crystal, symmetry, theory, result
AsTeI, #156, r2SCAN+rVV10, unit-cell volume (Z = 1) 96.00 Å³; volume per atom 32.00 Å³
NbO5As, #85, r²SCAN, cell volume V 176.3 Å³; number of formula units Z 2; volume per atom 12.59 Å³
Zr3SiC4, #215, PBEsol, unit cell volume (Z = 1) 116.4 Å³; volume per atom 14.55 Å³
In2MgSiN4, #11, r²SCAN, volume of the conventional unit cell (16 atoms) 214.4 Å³; volume per atom 13.40 Å³
ellisite (Tl3AsS3), #160, MACE-MPA-0 (machine-learned potential), conventional cell volume (hexagonal axes) 603.3 Å³; number of atoms in the cell 21; volume per atom 28.73 Å³
Co2K3O5, #1, r2SCAN+U, volume of the conventional unit cell 337.8 Å³; number of formula units Z 2
Mg2NiSi, P63/mmc, r²SCAN, conventional cell volume 128.7 Å³; number of formula units Z 2
MgHgSi2As4, I-4, AM05, volume of the unit cell 379.3 Å³; number of formula units Z 2
Y3InS, Pm-3m, PET-MAD-S 1.6 (machine-learned potential), volume of the unit cell 137.7 Å³; number of formula units Z 1
ZnMgO2, #156, LDA, cell volume 45.50 Å³; number of formula units Z 1; volume per atom 11.38 Å³
SbI3Cl8, P-1, rev-vdW-DF2, cell volume V (12 atoms) 378.7 Å³
Cu2BaGeS4, #152, r2SCAN+D3, unit cell volume (Z = 3) 509.5 Å³; volume per atom 21.23 Å³
ordered MgPb2S2.5Se0.5, #25, r²SCAN, unit cell volume 291.5 Å³; number of atoms in the cell 12
ZnMgTe2, #31, PBEsol, unit cell volume 244.8 Å³; number of formula units Z 2
ZnY2O4, Cmcm, vdW-DF-cx, unit cell volume 366.4 Å³; number of atoms in the cell 28
YAu3P, I4mm, PET-OMAD-S (machine-learned potential), conventional cell volume 189.1 Å³; number of atoms in the cell 10